Within r2SCAN, a (10-11)-oriented surface of Pt2MgCaSi2 [P-3m1, trigonal] (outermost layer half a plane of Mg, subsurface Pt) is found to have a mean in-plane tensile surface stress of 0.9 N/m. Pt7TaSr2P3 [I-4m2, tetragonal] was studied in r2SCAN, where its N(E_F) including spin-orbit coupling equals 0.47 per eV per atom. Within r²SCAN+U, NiFe2P2O8 [P2_1, monoclinic] is found to have a ΔH_f of -2.10 eV/atom. TbPtGe [Pnma] was studied in r2SCAN, where its product of resistivity and electron mean free path along the least favourable axis equals 25.3 ×10⁻¹⁶ Ω m². ZrEr3K3S8 [R-3m, rhombohedral] was studied in r²SCAN+rVV10, where its size of the Zr NMR quadrupolar coupling C_Q equals 4.83 MHz and its frequency of the uppermost Zr NQR line equals 1.45 MHz. Within HSE06, alpha-SrCN2 [Pnma] is found to have a computed E_g (direct) of 5.47 eV and a computed SOC-corrected band gap of 4.84 eV. Within r2SCAN, defect chalcopyrite Ga2MnSe4 is found to have an average Mn Bader charge of 1.13 e, an average Ga Bader charge of 1.08 e and an average Se Bader charge of -0.82 e. Within r2SCAN, Sn6AuPt3 [R-3m, rhombohedral] is found to have a width of the photon-energy range with hyperbolic dispersion of 0.00 eV and a mean imaginary part of the interband dielectric function from 800 to 2500 nm of 42. KCdZn2(BO3)2F [P-31c] was studied in r2SCAN, where its first-neighbor distance r(B–O) equals 1.38 Å, its first-neighbor distance r(Zn–O) equals 1.92 Å, its first-neighbor distance r(Zn–F) equals 2.01 Å, its first-neighbor distance r(Cd–O) equals 2.30 Å and its first-neighbor distance r(K–F) equals 2.90 Å. Na3BS3 [C2/c] was studied in r2SCAN, where its CBM effective mass equals 1.80 m₀. Y2CoCuAl4 [Amm2] was studied in r2SCAN, where its ε_2^inter(3 eV) equals 12 and its ε_2^inter(5 eV) equals 8.6. Ga substituting for Al (site 1 of 4) in SrLa3Al8 [P3m1] (1 in 24) was studied in PET-OMAD-S (machine-learned potential), where its energy of substitution equals -0.22 eV. Within vdW-DF-C09, Mg2Rb2PSb [P4mm, tetragonal] is found to have a computed band gap of 1.08 eV. SnZnHf2O6 [R3] was studied in r²SCAN+rVV10 (remark: doubtful: two programs disagree under rev-vdW-DF2), where its c equals 18.47 Å. Within r²SCAN+U, K2UCl6 [P-1] is found to have a local magnetic moment on U of 1.88 Bohr magnetons. Within HSE06, a Co-on-Al substitution (Co_Al) in amorphous Al50N50 (site-averaged) (remark: this method missed its lab check in oxides; a learned potential made the glass; only 3 of 6 sites gave a value; often inside a band) is found to have a vertical charge transition level above the VBM, charge -1 to -2 of 4.20 eV and a vertical transition level (-1 → -2), depth below the conduction band minimum of -0.65 eV.